{"compound": "monoclinic Fr2H2Se", "space_group": "C2/c, #15", "method": "r²SCAN+rVV10 shifted to the HSE06 gap", "long-wavelength index of refraction": 1.99, "ε_inf": 3.97, "refractive index at 589 nm": 2.10, "birefringence in the long-wavelength limit": 0.025, "birefringence at 589 nm": 0.034, "Abbe number (νd)": 12}
{"compound": "trigonal Ga2Bi2Cs2O7", "space_group": "P-3m1, #164", "method": "r²SCAN shifted to the HSE06 gap", "long-wavelength index of refraction": 1.83, "ε_inf": 3.33, "refractive index at 589 nm": 1.87, "birefringence in the long-wavelength limit": 0.038, "birefringence at 589 nm": 0.046, "Abbe number (νd)": 26}
{"compound": "monoclinic NbOI3", "space_group": "C2, #5", "method": "r²SCAN+rVV10 shifted to the HSE06 gap", "long-wavelength index of refraction": 2.68, "ε_inf": 7.17, "refractive index at 589 nm": 3.66, "birefringence in the long-wavelength limit": 0.435, "birefringence at 589 nm": 1.446, "direct optical absorption onset E_onset at 1 μm⁻¹ [eV]": 1.89}
{"compound": "orthorhombic Li5BS4", "space_group": "Pmmn, #59", "method": "r²SCAN shifted to the HSE06 gap", "long-wavelength index of refraction": 2.01, "ε_inf": 4.04, "refractive index at 589 nm": 2.07, "birefringence in the long-wavelength limit": 0.055, "birefringence at 589 nm": 0.065, "Abbe number (νd)": 26}
{"compound": "tetragonal Bi2Ba4S", "space_group": "I4/mmm, #139", "method": "r²SCAN shifted to the HSE06 gap+SOC", "long-wavelength index of refraction": 3.25, "ε_inf": 10.5, "refractive index at 589 nm": 3.32, "birefringence in the long-wavelength limit": 0.264, "birefringence at 589 nm": 0.262, "direct optical absorption onset E_onset at 1 μm⁻¹ [eV]": 0.71}
{"compound": "triclinic CsTa2P5O18", "space_group": "P-1, #2", "method": "r²SCAN shifted to the HSE06 gap", "long-wavelength index of refraction": 1.67, "ε_inf": 2.77, "refractive index at 589 nm": 1.69, "birefringence in the long-wavelength limit": 0.022, "birefringence at 589 nm": 0.024, "Abbe number (νd)": 37}
{"compound": "monoclinic GaNaK2Br4", "space_group": "P2/m, #10", "method": "r²SCAN+rVV10 shifted to the HSE06 gap", "long-wavelength index of refraction": 1.81, "ε_inf": 3.28, "refractive index at 589 nm": 1.86, "birefringence in the long-wavelength limit": 0.021, "birefringence at 589 nm": 0.023, "Abbe number (νd)": 21}
{"compound": "NiPa2O6", "space_group": "Pnnm", "method": "r²SCAN+U shifted to the HSE06 gap", "long-wavelength index of refraction": 2.03, "ε_inf": 4.14, "refractive index at 589 nm": 2.08, "birefringence in the long-wavelength limit": 0.049, "birefringence at 589 nm": 0.053, "Abbe number (νd)": 30}